Calculated properties

Q: What does r2SCAN+U give for Cu2Ge(PO4)2(OH)2·4H2O [P2_1/c, #14]?
A: The E_above_hull is 0.0 meV/atom and the ρ_calc is 3.09 g cm⁻³.

Q: What does r2SCAN give for Li2MgGeS4 [I-4, #82]?
A: The formation energy is -1.2 eV/atom.

Task: estimate the r2SCAN result for AmNi2GeP [I4mm, #107].
Answer: DOS at E_F 0.71 per eV per atom

Q: What does r2SCAN+U give for MnTi(PO4)2 [R3, #146]?
A: The magnetic moment is 0.1 μB/atom.